{"compound": "Li2YBiS4", "space_group": "P2/m", "method": "r²SCAN", "conventional cell volume [Å³]": 168.2, "number of atoms in the cell": 8}
{"compound": "CePtSi", "space_group": "Pnma", "method": "r²SCAN", "conventional cell volume (Z = 4) [Å³]": 240.1}
{"compound": "Cs2La2OSe3", "space_group": "P3m1", "method": "HSE06", "conventional cell volume [Å³]": 251.7, "number of atoms in the cell": 8}
{"compound": "Rb2AgBiF6", "space_group": "Fm-3m", "method": "HSE06", "conventional cell volume [Å³]": 816.2, "number of atoms in the cell": 40, "volume per atom [Å³]": 20.41}
{"compound": "SnCuAu2", "space_group": "#156", "method": "PBE", "conventional cell volume (Z = 1) [Å³]": 76.36}
{"compound": "NiMn4Si5", "space_group": "#19", "method": "r²SCAN", "conventional cell volume (Z = 4) [Å³]": 464.4}
{"compound": "Ga2CuSe3I", "space_group": "#8", "method": "r2SCAN+rVV10", "conventional cell volume [Å³]": 349.0, "number of atoms in the cell": 14}
{"compound": "Pd3Cu2Te4", "space_group": "#164", "method": "r2SCAN+rVV10", "conventional cell volume [Å³]": 1482, "number of formula units Z": 8}
{"compound": "MnSrF6", "space_group": "#149", "method": "SCAN", "conventional cell volume (8 atoms) [Å³]": 122.2, "volume per atom [Å³]": 15.27}
{"compound": "Ni8VTi", "space_group": "#47", "method": "PBEsol", "conventional cell volume (Z = 1) [Å³]": 109.7}
{"compound": "CaKSb", "space_group": "#216", "method": "r2SCANh", "conventional cell volume [Å³]": 468.2, "number of formula units Z": 4, "volume per atom [Å³]": 39.02}
{"compound": "GeSi3", "space_group": "#42", "method": "LAK", "conventional cell volume (16 atoms) [Å³]": 356.3, "volume per atom [Å³]": 22.27}
{"compound": "CdHgC2O6", "space_group": "#148", "method": "MACE-MPA-0 (machine-learned potential)", "conventional cell volume (hexagonal axes, 30 atoms) [Å³]": 373.7}
{"compound": "Co3Pd5FeNi3", "space_group": "#157", "method": "EAM (force field)", "conventional cell volume (Z = 1) [Å³]": 155.1}
{"compound": "VNbO5", "space_group": "#62", "method": "r²SCAN", "conventional cell volume (Z = 4) [Å³]": 461.7, "volume per atom [Å³]": 16.49}
{"compound": "SnAg2Te3", "space_group": "#44", "method": "r2SCAN+rVV10", "conventional cell volume (12 atoms) [Å³]": 395.0}